When In3P2As (P-4m2) is calculated with DFT (PBEsol), the Hill-averaged shear modulus GH is 30.26 GPa, the E_Hill is 78.27 GPa, the C11 is 110.4 GPa, the C12 is 29.10 GPa and the C13 is 49.82 GPa. When Hf2La2O7 (C2/m) is calculated with r2SCAN meta-GGA, the Hill-averaged shear modulus GH is 25.17 GPa, the E_Hill is 70.13 GPa, the Hill-averaged Poisson ratio is 0.393, the longitudinal sound velocity vl (polycrystalline) is 4.766 km s⁻¹ and the isotropic aggregate VS is 2.002 km s⁻¹. When InY (R-3m) is calculated with PET-OMAD-S (machine-learned potential), the Hill-averaged shear modulus GH is 22.86 GPa, the E_Hill is 60.74 GPa, the ω_max(Γ) of the simulation cell is 162.0 cm^-1, the Hill-averaged Poisson ratio is 0.328, the longitudinal sound velocity vl (polycrystalline) is 3.668 km s⁻¹ and the isotropic aggregate VS is 1.854 km s⁻¹. When PdIrSr2N2 (Pmmm) is calculated with MACE-MPA-0 (machine-learned potential), the Hill-averaged shear modulus GH is 34.29 GPa, the E_Hill is 89.43 GPa, the Hill-averaged Poisson ratio is 0.304, the longitudinal sound velocity vl (polycrystalline) is 4.092 km s⁻¹, the isotropic aggregate VS is 2.171 km s⁻¹ and the Debye temperature (elastic) is 270.2 K. When Ru3Ti2Y (P4/mmm) is calculated with MACE-MPA-0 (machine-learned potential), the Hill-averaged shear modulus GH is 67.48 GPa, the E_Hill is 178.1 GPa, the C11 is 338.9 GPa, the C12 is 67.08 GPa, the C13 is 96.37 GPa and the C33 is 281.6 GPa. When InSn2Ni3 (Cmcm) is calculated with PET-OMat-S (machine-learned potential), the Hill-averaged shear modulus GH is 34.28 GPa, the E_Hill is 92.75 GPa, the Hill-averaged Poisson ratio is 0.353, the longitudinal sound velocity vl (polycrystalline) is 4.252 km s⁻¹, the isotropic aggregate VS is 2.029 km s⁻¹ and the Debye temperature (elastic) is 261.4 K. When Al6CuLa (P4/mmm) is calculated with PET-MAD-S 1.6 (machine-learned potential), the Hill-averaged shear modulus GH is 47.64 GPa, the E_Hill is 119.4 GPa, the C11 is 134.9 GPa, the C12 is 28.81 GPa, the C13 is 62.73 GPa and the C33 is 163.5 GPa. We ran MACE-MPA-0 (machine-learned potential) on ordered CoTe0.5Se0.5S (P21) (2/2 superlattice) and found that its Hill-averaged shear modulus GH is 59.28 GPa, its E_Hill is 150.0 GPa, its Hill-averaged Poisson ratio is 0.265, its longitudinal sound velocity vl (polycrystalline) is 5.337 km s⁻¹, its isotropic aggregate VS is 3.016 km s⁻¹ and its Debye temperature (elastic) is 392.3 K.